Computed values

## Bi3SbS6 (P21/m, No. 11), electron transport
r²SCAN + SOC results
remark: The undoped crystal's own electrons and holes change the coefficient by 10 μV/K or more up to 10¹⁸ per cm³ at 900 K, and the second set's often at heavier doping and lower temperature too. Those values hang on the gap, and on giving electrons and holes the same relaxation time. r2SCAN usually makes a gap too narrow. HSE06 gives these bands a gap of 1.19 eV
Seebeck coefficient at 900 K (doping 1e+18 per cm³): -443 μV/K
Seebeck coefficient at 900 K (doping 1e+19 per cm³): -395 μV/K
Seebeck coefficient at 900 K (doping 1e+20 per cm³): -207 μV/K
Seebeck coefficient at 900 K (doping 1e+21 per cm³): -65 μV/K

## Zr2Al4C5 (zirconium aluminum carbide) (R-3m, No. 166), holes
r²SCAN + SOC results
remark: The undoped crystal's own electrons and holes change the coefficient by 10 μV/K or more up to 10²¹ per cm³ at 300 K, up to 10²¹ at 600 K and up to 10²¹ at 900 K, and the second set's often at heavier doping and lower temperature too. Those values, of which some even have their sign reversed, hang on the overlap, and on giving electrons and holes the same relaxation time. r2SCAN can close a real gap. HSE06 gives these bands no gap
Seebeck coefficient at 900 K (doping 1e+18 per cm³): -7 μV/K
Seebeck coefficient at 900 K (doping 1e+19 per cm³): -6 μV/K
Seebeck coefficient at 900 K (doping 1e+20 per cm³): -6 μV/K
Seebeck coefficient at 900 K (doping 1e+21 per cm³): -2 μV/K

## intermetallic CaZnPb (P63mc, No. 186), electron transport
r²SCAN + SOC results
remark: The undoped crystal's own electrons and holes change the coefficient by 10 μV/K or more up to 10²¹ per cm³ at 300 K, up to 10²¹ at 600 K and up to 10²¹ at 900 K, and the second set's often at heavier doping and lower temperature too. Those values hang on the overlap, and on giving electrons and holes the same relaxation time. r2SCAN can close a real gap. HSE06 gives these bands no gap
Seebeck coefficient at 900 K (doping 1e+18 per cm³): -66 μV/K
Seebeck coefficient at 900 K (doping 1e+19 per cm³): -67 μV/K
Seebeck coefficient at 900 K (doping 1e+20 per cm³): -70 μV/K
Seebeck coefficient at 900 K (doping 1e+21 per cm³): -71 μV/K

## gallium niobate (I-4, No. 82), electron transport
r²SCAN + SOC results
Seebeck coefficient at 900 K (doping 1e+18 per cm³): -800 μV/K
Seebeck coefficient at 900 K (doping 1e+19 per cm³): -601 μV/K
Seebeck coefficient at 900 K (doping 1e+20 per cm³): -404 μV/K
Seebeck coefficient at 900 K (doping 1e+21 per cm³): -214 μV/K

## K2Ag4S3 (potassium silver sulfide) (C2/m, No. 12), holes
HSE06 + SOC results
Seebeck coefficient at 900 K (doping 1e+18 per cm³): 528 μV/K
Seebeck coefficient at 900 K (doping 1e+19 per cm³): 415 μV/K
Seebeck coefficient at 900 K (doping 1e+20 per cm³): 221 μV/K
Seebeck coefficient at 900 K (doping 1e+21 per cm³): 66 μV/K

## MnAlSi (I4mm), electrons
r²SCAN + SOC results
remark: The undoped crystal's own electrons and holes change the coefficient by 10 μV/K or more up to 10¹⁸ per cm³ at 600 K and up to 10¹⁹ at 900 K, and the second set's often at heavier doping and lower temperature too. Those values hang on the gap, and on giving electrons and holes the same relaxation time. HSE06 gives these bands a gap of 2.00 eV
Seebeck coefficient at 900 K (doping 1e+18 per cm³): -171 μV/K
Seebeck coefficient at 900 K (doping 1e+19 per cm³): -480 μV/K
Seebeck coefficient at 900 K (doping 1e+20 per cm³): -434 μV/K
Seebeck coefficient at 900 K (doping 1e+21 per cm³): -241 μV/K

## Li14P2O3N6 (P-3, No. 147), electron transport
HSE06 + SOC results
Seebeck coefficient at 900 K (doping 1e+18 per cm³): -710 μV/K
Seebeck coefficient at 900 K (doping 1e+19 per cm³): -512 μV/K
Seebeck coefficient at 900 K (doping 1e+20 per cm³): -318 μV/K
Seebeck coefficient at 900 K (doping 1e+21 per cm³): -143 μV/K

## cesium lead carbonate fluoride (P-6m2, No. 187), holes
HSE06 + SOC results
Seebeck coefficient at 900 K (doping 1e+18 per cm³): 677 μV/K
Seebeck coefficient at 900 K (doping 1e+19 per cm³): 479 μV/K
Seebeck coefficient at 900 K (doping 1e+20 per cm³): 284 μV/K
Seebeck coefficient at 900 K (doping 1e+21 per cm³): 106 μV/K

## BiGeF7 (P21, No. 4), electron transport
HSE06 + SOC results
Seebeck coefficient at 900 K (doping 1e+18 per cm³): -706 μV/K
Seebeck coefficient at 900 K (doping 1e+19 per cm³): -508 μV/K
Seebeck coefficient at 900 K (doping 1e+20 per cm³): -314 μV/K
Seebeck coefficient at 900 K (doping 1e+21 per cm³): -146 μV/K

## MgPdF6 (magnesium palladium fluoride) (P-31c, No. 163), holes
HSE06 + SOC results
remark: The holes are so heavy that they may hop rather than move in bands, which the calculation assumes
Seebeck coefficient at 900 K (doping 1e+18 per cm³): 853 μV/K
Seebeck coefficient at 900 K (doping 1e+19 per cm³): 655 μV/K
Seebeck coefficient at 900 K (doping 1e+20 per cm³): 456 μV/K
Seebeck coefficient at 900 K (doping 1e+21 per cm³): 256 μV/K

## thortveitite-type calcium pyroarsenate, holes
HSE06 + SOC results
Seebeck coefficient at 900 K (doping 1e+18 per cm³): 841 μV/K
Seebeck coefficient at 900 K (doping 1e+19 per cm³): 642 μV/K
Seebeck coefficient at 900 K (doping 1e+20 per cm³): 444 μV/K
Seebeck coefficient at 900 K (doping 1e+21 per cm³): 247 μV/K

## high-temperature clinoenstatite (magnesium metasilicate), holes
HSE06 + SOC results
Seebeck coefficient at 900 K (doping 1e+18 per cm³): 778 μV/K
Seebeck coefficient at 900 K (doping 1e+19 per cm³): 579 μV/K
Seebeck coefficient at 900 K (doping 1e+20 per cm³): 381 μV/K
Seebeck coefficient at 900 K (doping 1e+21 per cm³): 182 μV/K